Simulation summary

MS-B86bl run on Sc2ZrIn (P4/mmm, no. 123) finished: cell volume V = 93.76 Å³, number of formula units Z = 1
GGA-PBEsol run on Ti2Ta2Co4Al5Ni3 (Cm, no. 8) finished: cell volume V (32 atoms) = 420.5 Å³